Compound & Space group & System & Functional & Result & experiment \\
\hline
MnCoPtGa intermetallic & #216 & - & r2SCAN meta-GGA & mean Bader charge (Mn) 0.81 e; mean Bader charge (Co) 0.01 e; mean Bader charge (Pt) -1.37 e; mean Bader charge (Ga) 0.55 e & - \\
La2RuC & Immm & - & DFT (PBEsol) & lattice constant a 3.719 Å; lattice constant b 3.888 Å; lattice constant c 14.16 Å; density 6.342 g/cm³; mean distance to the nearest neighbour 2.241 Å & - \\
zinc vanadium oxide (Zn$_{3}$VO$_{5}$) & #2 & - & r2SCAN+U & largest atomic moment 0.79 μB; magnetisation 0.00 T; lead of parallel spins over the best other order -10 meV per magnetic atom & - \\
copper magnesium tungsten oxide (CuMg$_{2}$WO$_{6}$) & #14 & - & r2SCAN+U & electrons per atom (filled shells, Cu 3d) 9.2; band centre from the valence band top (filled shells, Cu 3d) -3.30 eV; electrons per atom (filled shells, W 5d) 2.9; band centre from the valence band top (filled shells, W 5d) -4.53 eV; electrons per atom (filled shells, O 2p) 5.1; band centre from the valence band top (filled shells, O 2p) -2.60 eV & - \\
tantalum ruthenium silicide (TaRu$_{5}$Si$_{4}$) & #123 & - & DFT (PBEsol) & lowest optical phonon at the zone centre (negative if imaginary) 40.94 cm⁻¹ & - \\
Sb2Te3 & Pnma & no spin & r2SCAN+rVV10 & formation energy -0.1 eV per atom & Sb2Te3 (rhombohedral, R-3m): formation enthalpy -56.5 kJ/mol, or -0.117 eV/atom (298 K) \\
ScGa$_{2}$Al$_{2}$ intermetallic & #139 & using the YbGa$_{2}$Al$_{2}$ cell parameters & DFT-LDA & calculated band gap 0.0 eV & - \\
calcium manganese chromium selenide (CaMnCr$_{4}$Se$_{8}$) & #216 & -0.5% strain applied along the [111] axis & DFT (PBEsol) & largest spin moment on one atom 4.195 μB; energy relative to the unstrained cell 0.092 meV/atom; uniaxial stress, positive in tension -0.265 GPa & - \\